First-principles data

Q: What does HSE06 give for intermetallic CaIn2GaAl (space group I-4m2)?
A: The mean density of states in a window of roughly ±0.2 eV centred on E_F is 0.209 states/eV per atom.

Task: estimate the MS-PBEl result for intermetallic MgIrSn2 (space group Cmcm) (-1.5% uniaxial deformation along [001]).
Answer: mean density of states in a window of roughly ±0.2 eV centred on E_F 0.284 states/eV per atom

Q: What does MS-B86bl give for tantalum germanide (Ta8Ge) (space group I4/mmm) (using the Ta8In cell parameters)?
A: The mean density of states in a window of roughly ±0.2 eV centred on E_F is 1.010 states/eV per atom.

Q: What does v2-sregTM give for the (100) surface of barium arsenide (Ba2As) (space group I4/mmm) (thickness t = 12.3 Å)?
A: The mean density of states in a window of roughly ±0.2 eV centred on E_F is 0.803 states/eV per atom.

Task: estimate the HSE06 result for Zn3Al (space group Cmmm) (remark: doubtful: it relaxed to a cell whose proportions differ from the given one's by over 8%).
Answer: mean density of states in a window of roughly ±0.2 eV centred on E_F 0.262 states/eV per atom and mean Fermi velocity ⟨v_F⟩ 14.19 10⁵ m/s

Task: estimate the r²SCAN result for Cu2Au3Ge (space group Cmmm).
Answer: mean density of states in a window of roughly ±0.2 eV centred on E_F 0.274 states/eV per atom

Task: estimate the PBEsol result for NiGe3S4 (space group Pmmm) (using the SnGe3S4 cell parameters).
Answer: mean density of states in a window of roughly ±0.2 eV centred on E_F 0.460 states/eV per atom, degree of spin polarisation around E_F -15.25 % and maximum atom-resolved spin moment 0.971 μ_B

Q: What does LDA give for BaAl4 (space group I4/mmm)?
A: The mean density of states in a window of roughly ±0.2 eV centred on E_F is 0.276 states/eV per atom.

Task: estimate the HSE06 result for intermetallic BaMgAl (space group I4/mmm) (+2% axial strain along [110] at fixed cross-section).
Answer: mean density of states in a window of roughly ±0.2 eV centred on E_F 0.576 states/eV per atom, total energy per atom referenced to zero strain 2.155 meV/atom and σ (uniaxial, tension positive) 1.000 GPa

Q: What does PBEsol give for η-AuSn4 (space group Ccce) (+3.6% uniaxial deformation along [100])?
A: The mean density of states in a window of roughly ±0.2 eV centred on E_F is 0.478 states/eV per atom and the σ (uniaxial, tension positive) is 2.180 GPa.

Q: What does PBEsol give for intermetallic In2CuAu3Sn3(11-20) surface (space group P3m1) (thickness t = 4.6 Å) (remark: doubtful)?
A: The mean density of states in a window of roughly ±0.2 eV centred on E_F is 0.438 states/eV per atom.

Q: What does r²SCAN give for intermetallic Ru2RhAl3 (space group Cmmm)?
A: The mean density of states in a window of roughly ±0.2 eV centred on E_F is 0.604 states/eV per atom.